First-principles data

compound & space group & system & method & result \\
\hline
BaPd2Ge2 & I4/mmm & (001) surface & PBEsol & work function Φ 1.61 eV \\
CdO & Pnma & on the lattice of HgO & rev-vdW-DF2 & ω$_{max}$(Γ) of the simulation cell 530.1 cm^-1 \\